| Compound | Symmetry | System | Functional | Result |
|---|---|---|---|---|
| Sr2Al(CO3)F5 | P2_1/c, No. 14 | at 300 kelvin | DFT-r2SCAN | median mean free path of heat carriers 21 nm; median vg (heat carriers) 2.8 km/s; median lifetime of the phonons responsible for heat conduction 6.4 ps |
| HfTeO5 | C2/c, No. 15 | (110) surface, O-terminated, with O and 2 Te beneath, from the bulk band edges | DFT-HSE06 | surface IP 9.2 eV |